{"formula": "TaVGe", "sg": "#129", "xc": "r²SCAN", "E_form [eV atom⁻¹]": -0.43}
{"formula": "Ni₇Pt", "sg": "#123", "xc": "GGA-PBEsol", "E_form [eV atom⁻¹]": -0.03}
{"formula": "Ca₅Pd₂Sb", "sg": "#140", "xc": "r²SCAN", "E_form [eV atom⁻¹]": -0.77}
{"formula": "Ba₁₀TiRu₄O₂₀", "sg": "#42", "xc": "r²SCAN", "E_form [eV atom⁻¹]": -2.49}
{"formula": "A15 V₃Au", "sg": "#223", "xc": "AM05", "remark": "doubtful: it includes the strain energy of another functional's geometry", "E_form [eV atom⁻¹]": -0.08}
{"formula": "RbAgBr₃", "sg": "#87", "xc": "HSE", "remark": "doubtful: it includes the strain energy of another functional's geometry", "E_form [eV atom⁻¹]": -0.97}
{"formula": "TaRhAuZn", "sg": "#119", "xc": "r²SCAN", "E_form [eV atom⁻¹]": -0.23}
{"formula": "tetragonal dimanganese antimonide", "experiment": "formation enthalpy = -7.8 kcal/mol (298 K)", "xc": "vdW-DF-cx", "E_form [eV atom⁻¹]": 0.04}
{"formula": "NbVCP", "sg": "P63mc", "xc": "r²SCAN", "E_form [eV atom⁻¹]": -0.81}
{"formula": "Sn3TeS3Se2", "sg": "P3m1", "xc": "optB88-vdW", "remark": "doubtful: it includes the strain energy of another functional's geometry", "E_form [eV atom⁻¹]": -0.36}
{"formula": "Rb₂NbSeBr₃Cl₂", "sg": "#42", "xc": "r²SCAN+D3(BJ)-ATM", "E_form [eV atom⁻¹]": -1.70}
{"formula": "Mn₂₄Ni₅", "sg": "#5", "xc": "r²SCAN", "E_form [eV atom⁻¹]": 0.05}
{"formula": "Ac₄Bi₂N₂S", "sg": "#12", "xc": "r²SCAN+rVV10", "E_form [eV atom⁻¹]": -1.53}
{"formula": "U₂Ru₂Sn", "sg": "#127", "xc": "r²SCAN", "E_form [eV atom⁻¹]": -0.37}
{"formula": "Sr3CaO4", "sg": "Cmmm", "xc": "AM05", "E_form [eV atom⁻¹]": -2.98}
{"formula": "Sr₂InTiS₅", "sg": "#36", "xc": "r²SCAN", "E_form [eV atom⁻¹]": -1.72}